formula  space group  theory  remark  result
CSe2 (carbon diselenide)  R-3c, rhombohedral  vdW-DF2  -  unit cell volume (hexagonal axes) 2360 Å³; number of atoms in the cell 72; volume per atom 32.78 Å³
Al2S2Te  I41md, tetragonal  PBEsol  doubtful: two programs disagree under PBEsol  unit-cell volume 496.8 Å³; number of atoms in the cell 20
BaSrCaMoO6  F-43m, cubic  r²SCAN  -  conventional cell volume 576.3 Å³; number of atoms in the cell 40
Mg5Cu  P-62m  PET-OMAD-S (machine-learned potential)  -  unit cell volume 117.2 Å³; number of formula units Z 1
LuRh6SbAs3  P-6m2, hexagonal  r²SCAN  -  volume of the unit cell (11 atoms) 177.2 Å³
NbVS4Cl4  C2, monoclinic  r2SCAN+rVV10  -  volume of the unit cell (Z = 2) 418.0 Å³; volume per atom 20.90 Å³
Zr2Ag2Mg3Sn  Fmmm, orthorhombic  PBEsol  -  cell volume V 635.9 Å³; number of formula units Z 4
Nb3V2Ge  Fd-3m  r²SCAN  -  unit cell volume (96 atoms) 1548 Å³
Cu3ZnO4  P-43m, cubic  MACE-MPA-0 (machine-learned potential)  -  conventional cell volume (8 atoms) 94.84 Å³
Ba2HgO3  C2/c  r²SCAN  -  conventional cell volume 935.2 Å³; number of formula units Z 8
Fe2CoNiGe8  Immm, orthorhombic  r²SCAN  -  cell volume (Z = 2) 401.9 Å³
MgZrRuRh  F-43m, cubic  PBEsol  -  unit-cell volume (16 atoms) 252.1 Å³
ZrAlC2  P4/mmm, tetragonal  PET-OMat-S (machine-learned potential)  -  unit cell volume (Z = 1) 46.94 Å³
Li6CdZn  R-3m, rhombohedral  LDA  -  unit cell volume (hexagonal axes) 381.2 Å³; number of formula units Z 3
Pd2GeSi  C222, orthorhombic  PBEsol  -  conventional cell volume (8 atoms) 120.9 Å³
Pd5Au  P4/mmm, tetragonal  HSE06  -  conventional cell volume 92.12 Å³; number of atoms in the cell 6